Simulation summary

At the r2SCAN level, NaGe2N3 (Cmc21) shows a cell volume (24 atoms) of 292.3 Å³.
At the r2SCAN+D4 level, ScOI (#12) shows a unit cell volume of 540.7 Å³ and a number of formula units Z of 8.
At the SevenNet-0 (machine-learned potential) level, In3Al2AsP4 (Cm) shows a conventional cell volume of 489.7 Å³ and a number of atoms in the cell of 20.
According to PBEsol, TaAg2 (#63) has a cell volume V (12 atoms) of 201.7 Å³.
According to OFR2, Mg5Ni (P4/mmm) has a cell volume V of 113.4 Å³ and a number of atoms in the cell of 6.
At the r2SCAN+U level, CsCr2OsO6 (#149) shows a volume of the unit cell (Z = 1) of 165.1 Å³.
At the PBEsol level, AgCu2Al (#123) shows a conventional cell volume (4 atoms) of 53.84 Å³.
According to PBE, CeCo2SnGe (#107) has a unit cell volume (10 atoms) of 183.4 Å³ and a volume per atom of 18.34 Å³.
According to r2SCAN+rVV10, BiSn4Te3 (I4/mmm) has a cell volume V (16 atoms) of 501.4 Å³.
At the r2SCANh level, CaCdB2O5 (#14) shows a cell volume (Z = 4) of 421.2 Å³.
At the PBEsol level, Hf2PdSi2 (#12) shows a unit-cell volume of 326.2 Å³ and a number of formula units Z of 4.
According to r2SCAN, InF3 (#167) has a cell volume (hexagonal axes, 24 atoms) of 354.0 Å³.
At the PBEsol level, Cu2GeSSe2 (#36) shows a cell volume (Z = 4) of 478.9 Å³.
According to PBEsol, Al8P5Bi3 (Pm) has a cell volume V (Z = 1) of 384.1 Å³.
At the PBEsol level, YPo (#225) shows a cell volume of 244.5 Å³, a number of formula units Z of 4 and a volume per atom of 30.56 Å³.
According to r2SCAN, Y4ZrPd15 (P4/mmm) has a cell volume (Z = 1) of 338.4 Å³ and a volume per atom of 16.92 Å³.